{"formula": "Y3Pt4Zn4", "sg": "Immm", "xc": "r2SCAN", "formation energy per atom [eV atom⁻¹]": -0.97}
{"formula": "monoclinic TaPd8Al2", "sg": "C2/m, No. 12", "xc": "r2SCAN", "CIELAB lightness L*": 80, "CIE 1976 a* coordinate": 0.00, "b* value": -3, "metric chroma C*_ab": 3}
{"formula": "Cu2Mg(PO4)2", "sg": "P1", "case": "(100) surface, ending in half a plane of Cu over O, O and Mg, from the bulk band edges", "xc": "HSE06", "surface ionization potential [eV]": 8.23}
{"formula": "tetragonal YAgSb2", "sg": "P4/nmm, No. 129", "xc": "r2SCAN", "d_NN(Ag–Sb) [Å]": 2.89, "minimum Sb–Sb interatomic distance [Å]": 3.03, "d_NN(Y–Sb) [Å]": 3.17}
{"formula": "ScGeMoO6", "sg": "P42nm", "case": "at 600 K", "xc": "r2SCAN+U", "frequency below which phonons contribute 50% of κ_L [1/cm]": 92, "frequency below which phonons contribute 90% of κ_L [1/cm]": 261}
{"formula": "CaThBi2", "sg": "P4/mmm", "xc": "r2SCAN", "formation energy per atom [eV atom⁻¹]": -0.93}
{"formula": "rhombohedral RbTi2(PO4)3", "sg": "R-3c, No. 167", "xc": "HSE06", "formation energy per atom [eV atom⁻¹]": -2.70}
{"formula": "orthorhombic YP3N6", "sg": "Fdd2, No. 43", "xc": "HSE06", "theoretical direct band gap [eV]": 4.91, "theoretical band-gap energy (incl. SOC) [eV]": 4.62, "mass density [g/cm³]": 3.52, "signed distance to the hull of all other phases (positive above) [meV atom⁻¹]": 43}
{"formula": "monoclinic Bi(IO3)3", "sg": "P2_1/c, No. 14", "xc": "HSE06", "theoretical direct band gap [eV]": 4.25, "theoretical band-gap energy (incl. SOC) [eV]": 3.90}
{"formula": "orthorhombic AgAlSbS4", "sg": "Imma, No. 74", "xc": "r2SCAN", "DOS at the Fermi level (SOC included) [per eV per atom]": 0.31}
{"formula": "cubic VCoSi", "sg": "F-43m, No. 216", "case": "biaxially strained by +2.4% in the (001) plane", "xc": "LDA", "wavenumber of the lowest-lying optical phonon at the Brillouin zone centre (negative if imaginary) [1/cm]": 286.4}
{"formula": "monoclinic Sr4AlNbO8", "sg": "P2_1/c, No. 14", "case": "small electron polaron", "xc": "r2SCAN", "trapping energy [eV]": 0.65}
{"formula": "Rb2CdF2Cl2", "case": "slab model of the (100) surface, slab thickness of about 9 Å, indexed in the ordered cell, Cd atoms nearest the surface replaced with Hg", "xc": "PBEsol", "E_vac − E_CBM [eV]": 2.69}
{"formula": "tetragonal Ru5NiAl6", "sg": "P4/mmm, No. 123", "xc": "MS0", "DOS near E_F (about ±0.4 eV) [states/eV per atom]": 0.629}
{"formula": "Lu2Co3Si5", "sg": "C2/c", "xc": "r2SCAN", "orbital-resolved DOS at E_F for Lu 5d (eV⁻¹ per Lu atom)": 0.30, "orbital-resolved DOS at E_F for Lu 4f (eV⁻¹ per Lu atom)": 0.003, "orbital-resolved DOS at E_F for Co 3d (eV⁻¹ per Co atom)": 0.48, "orbital-resolved DOS at E_F for Si 3p (eV⁻¹ per Si atom)": 0.13}
{"formula": "Ni4Te3SO4", "sg": "I4mm", "case": "spins ferromagnetic", "xc": "r2SCAN", "remark": "doubtful: it includes the strain energy of another functional's geometry", "formation energy per atom [eV atom⁻¹]": -0.47}
{"formula": "cubic Mg3Ag2Al", "sg": "Fd-3m, No. 227", "xc": "r2SCAN", "principal component of the electric field gradient at the aluminum site [×10²¹ V/m²]": -2.06, "asymmetry parameter η of the Al EFG tensor": 0.00, "magnitude of the Al quadrupole coupling constant [MHz]": 7.30, "highest zero-field quadrupole resonance frequency of the Al nuclei [MHz]": 2.19}
{"formula": "orthorhombic LaAsS3", "sg": "Pna2_1, No. 33", "xc": "r2SCANh", "high-frequency relative permittivity": 7.40, "lowest Γ-point optical vibrational wavenumber [1/cm]": 45, "highest Γ-point phonon frequency including LO–TO splitting [1/cm]": 378}
{"formula": "Ni5PdCu2", "sg": "I4/mmm", "xc": "EAM (force field)", "G_H [GPa]": 67.58, "polycrystalline Young's modulus (Hill) [GPa]": 176.6, "c11 [GPa]": 263.7, "c12 [GPa]": 65.40, "c13 [GPa]": 126.6, "c33 [GPa]": 203.0}
{"formula": "triclinic K2LiNbS4", "sg": "P-1, No. 2", "xc": "r2SCAN+rVV10", "V/N [Å³ per atom]": 26.0}
{"formula": "tetragonal ThFePN", "sg": "P4/nmm, No. 129", "xc": "HSE06", "theoretical bandgap energy [eV]": 0.76}
{"formula": "hexagonal Tm3Ni13B2", "sg": "P6/mmm, No. 191", "xc": "r2SCAN", "average Bader volume of Tm [Å³]": 14.1, "average Bader volume of Ni [Å³]": 12.6, "average Bader volume of B [Å³]": 7.6}
{"formula": "Ga2AlBSb4", "sg": "P-42m", "xc": "PBEsol", "G_H [GPa]": 35.85, "polycrystalline Young's modulus (Hill) [GPa]": 90.00, "c11 [GPa]": 98.14, "c12 [GPa]": 44.07, "c13 [GPa]": 43.70, "c33 [GPa]": 92.13}
{"formula": "SrNb2O6", "sg": "P21/c", "case": "interstitial H, in the growth that favours it most", "xc": "r2SCAN with HSE06 band edges", "remark": "further charges may be stable", "energy of formation for net charge +1 with the electron chemical potential at the VBM [eV]": -2.91, "energy of formation for net charge 0 with the electron chemical potential at the VBM [eV]": 1.17, "energy of formation for net charge -1 with the electron chemical potential at the VBM [eV]": 5.76}
{"formula": "RbPb2MoF8", "sg": "P2/m", "xc": "HSE06", "largest absolute integrated magnetization in any Mo atomic sphere [Bohr magnetons]": 1.76}
{"formula": "orthorhombic BaAg2SnS4", "sg": "I222, No. 23", "case": "neutral Ag vacancy (V_Ag), Ag-rich", "xc": "r2SCAN", "unrelaxed defect formation energy [eV]": 0.40}
{"formula": "orthorhombic Fe3Pt3Cu2", "sg": "Immm, No. 71", "xc": "r2SCAN", "D(E_F) [per eV per atom]": 0.43}
{"formula": "trigonal PdTeSe", "sg": "P3m1, No. 156", "xc": "HSE06", "theoretical bandgap energy [eV]": 0.00}
{"formula": "monoclinic CuAl5Se8", "sg": "C2, No. 5", "xc": "r2SCAN", "principal component of the electric field gradient at the copper site [×10²¹ V/m²]": 0.66, "asymmetry parameter η of the Cu EFG tensor": 0.77, "magnitude of the Cu quadrupole coupling constant [MHz]": 3.52, "highest zero-field quadrupole resonance frequency of the Cu nuclei [MHz]": 1.92}
{"formula": "monoclinic Ba2LaCo2TaO8", "sg": "P2/m, No. 10", "xc": "r2SCAN+U", "hole effective mass along a [mₑ]": 0.88, "effective mass of holes in the b direction [mₑ]": 1.0}
{"formula": "cubic OsSn", "sg": "P2_13, No. 198", "xc": "r2SCAN", "magnetic moment per atom [μ_B/atom]": 0.00}
{"formula": "La5Ge2Te", "sg": "Fmmm", "case": "neutral Ge vacancy, 32-atom cell, from the pure elements", "xc": "BEEF-vdW", "remark": "doubtful: it includes the strain energy of another functional's geometry", "formation energy [eV]": 2.28}